{"compound": "Na2HgF6", "space_group": "Pnnm", "method": "harmonic phonons (r2SCAN, with PBEsol's Born charges)", "zero-point energy by r2SCAN [meV per atom]": 41.4, "top of the phonon spectrum by r2SCAN [cm⁻¹]": 490, "lowest phonon among the waves that double the cell (negative if imaginary) by r2SCAN [cm⁻¹]": 19, "ratio of the lowest phonon gap's upper edge to its lower (1 if there is no gap) by r2SCAN": 1.11, "harmonic heat capacity per volume at 298 K by r2SCAN [MJ/(m³·K)]": 2.326}